First-principles data

We ran r2SCAN+rVV10 shifted to the HSE06 gap on C<sub>10</sub>H<sub>15</sub>NO<sub>2</sub>S in #4 and found that its long-wavelength limit of the optical refractive index n<sub>∞</sub> is 1.64, its optical permittivity ε<sub>opt</sub> is 2.69, its n at 589 nm is 1.66, its static electronic birefringence is 0.074, its optical birefringence at 589 nm is 0.082 and its Abbe value is 57.
When Au<sub>4</sub>Al<sub>4</sub>TeSe<sub>7</sub> in #6 is calculated with SevenNet-l3i5 (machine-learned potential), the ΔE<sub>f</sub> is -0.5 eV/atom.
When Pd2AuTe6 in P-31m (+1.2% biaxial strain in the (0001) plane) is calculated with PET-OMAD-S (machine-learned potential), the V/N is 24 Å³ per atom.
We ran DD-r2SCANH on PbH<sub>3</sub>Br in #36 (at 5 GPa) and found that its calculated E<sub>g</sub> is 4.5 eV.
When the (100) surface of La3B2N4 in Immm (5.4 Å film) is calculated with SevenNet-0 (machine-learned potential) (remark: doubtful: the cells may differ in a second way, such as a distortion that only some of them made, so their differences needn't come from the stated change), the surface energy γ is 1.0 J m-2.
We ran r2SCAN on NaNb<sub>2</sub>O<sub>4</sub>(PO<sub>4</sub>) in #19 and found that its n(Nb 4d) per atom summed over filled states is 2.5, its occupied Nb 4d band centre relative to the VBM is -3.66 eV, its n(P 3p) per atom summed over filled states is 1.0, its occupied P 3p band centre relative to the VBM is -5.08 eV, its n(O 2p) per atom summed over filled states is 4.9 and its occupied O 2p band centre relative to the VBM is -2.46 eV.
When K<sub>3</sub>Nb(O<sub>2</sub>)<sub>4</sub> in #121 is calculated with r2SCAN, the mean Bader atomic volume of potassium is 19.0 Å3, the mean Bader atomic volume of niobium is 8.9 Å3 and the mean Bader atomic volume of oxygen is 14.2 Å3.
When Pd<sub>2</sub>InGe in #11 is calculated with r2SCAN, the Im ε<sub>inter</sub> at ħω = 0.5 eV is 75, the Im ε<sub>inter</sub> at ħω = 0.75 eV is 38, the Im ε<sub>inter</sub> at ħω = 1 eV is 29, the Im ε<sub>inter</sub> at ħω = 1.25 eV is 22, the Im ε<sub>inter</sub> at ħω = 1.5 eV is 14 and the Im ε<sub>inter</sub> at ħω = 2 eV is 11.